Simulation summary

Q: What does r²SCAN+rVV10 give for monoclinic Ag<sub>2</sub>In<sub>2</sub>S<sub>3</sub>Te (C2) (T = 300 K)?
A: The median free path (heat carriers) is 5.2 nm, the median speed (heat carriers) is 1.4 km/s and the median lifetime (heat carriers) is 4.8 ps.

Task: estimate the r2SCAN result for ilmenite-type potassium metaantimonate (T = 300 K).
Answer: median free path (heat carriers) 37 nm, median speed (heat carriers) 3.1 km/s and median lifetime (heat carriers) 12 ps

Task: estimate the r²SCAN+rVV10 result for monoclinic Mn<sub>2</sub>PtSe<sub>6</sub> (manganese platinum selenide) (C2/m) (T = 300 K).
Answer: median free path (heat carriers) 79 nm, median speed (heat carriers) 2.1 km/s and median lifetime (heat carriers) 33 ps

Q: What does r2SCAN give for rhombohedral Mn<sub>2</sub>AlCr<sub>3</sub>S<sub>8</sub> (manganese aluminum chromium sulfide) (R-3m) (T = 600 K)?
A: The median free path (heat carriers) is 64 nm, the median speed (heat carriers) is 3.2 km/s and the median lifetime (heat carriers) is 14 ps.

Q: What does r2SCAN give for trigonal BaGeO<sub>8</sub>V<sub>2</sub> (P-3) (T = 600 K)?
A: The median free path (heat carriers) is 1.4 nm, the median speed (heat carriers) is 2.4 km/s and the median lifetime (heat carriers) is 0.75 ps.

Q: What does r²SCAN+U give for orthorhombic Mg<sub>3</sub>NiO<sub>4</sub> (magnesium nickel oxide) (Cmmm) (T = 300 K)?
A: The median free path (heat carriers) is 110 nm, the median speed (heat carriers) is 5.2 km/s and the median lifetime (heat carriers) is 21 ps.

Task: estimate the r²SCAN+U result for tetragonal AlO<sub>6</sub>SbV (P4<sub>2</sub>nm) (T = 600 K).
Answer: median free path (heat carriers) 28 nm, median speed (heat carriers) 4.5 km/s and median lifetime (heat carriers) 6.7 ps

Task: estimate the r2SCAN result for orthorhombic BaRhF<sub>5</sub> (barium rhodium fluoride) (P2<sub>1</sub>2<sub>1</sub>2<sub>1</sub>) (T = 600 K).
Answer: median free path (heat carriers) 5.1 nm, median speed (heat carriers) 2.0 km/s and median lifetime (heat carriers) 2.2 ps

Task: estimate the r²SCAN+U result for triclinic NiO<sub>7</sub>P<sub>2</sub>Zn (P-1) (T = 600 K).
Answer: median free path (heat carriers) 12 nm, median speed (heat carriers) 3.5 km/s and median lifetime (heat carriers) 3.1 ps

Task: estimate the r²SCAN+U result for langasite Ba<sub>3</sub>Fe<sub>3</sub>NbO<sub>14</sub>Si<sub>2</sub> (T = 600 K).
Answer: median free path (heat carriers) 10 nm, median speed (heat carriers) 2.5 km/s and median lifetime (heat carriers) 3.6 ps

Q: What does r²SCAN+rVV10 give for cubic Zn<sub>3</sub>MnTe<sub>4</sub> (zinc manganese telluride) (P-43m) (T = 600 K)?
A: The median free path (heat carriers) is 100 nm, the median speed (heat carriers) is 2.0 km/s and the median lifetime (heat carriers) is 58 ps.

Q: What does r2SCAN give for CoGa2Se4 (I-4) (at 600 K)?
A: The median free path (heat carriers) is 53 nm, the median speed (heat carriers) is 2.1 km/s and the median lifetime (heat carriers) is 24 ps.

Task: estimate the r2SCAN result for monoclinic molybdic anhydride (MoO<sub>3</sub>) (Pc) (T = 300 K).
Answer: median free path (heat carriers) 9.8 nm, median speed (heat carriers) 2.9 km/s and median lifetime (heat carriers) 3.3 ps

Task: estimate the r²SCAN+rVV10 result for monoclinic IrS<sub>4</sub>Sb (C2/m) (T = 600 K).
Answer: median free path (heat carriers) 41 nm, median speed (heat carriers) 3.1 km/s and median lifetime (heat carriers) 12 ps

Q: What does r²SCAN+U give for triclinic Br<sub>2</sub>Ni<sub>5</sub>O<sub>12</sub>Se<sub>4</sub> (P-1) (T = 600 K)?
A: The median free path (heat carriers) is 17 nm, the median speed (heat carriers) is 2.4 km/s and the median lifetime (heat carriers) is 6.8 ps.

Q: What does r²SCAN+U give for γ-manganese(III) oxide hydroxide (P2<sub>1</sub>/c) (T = 300 K)?
A: The median free path (heat carriers) is 44 nm, the median speed (heat carriers) is 3.9 km/s and the median lifetime (heat carriers) is 12 ps.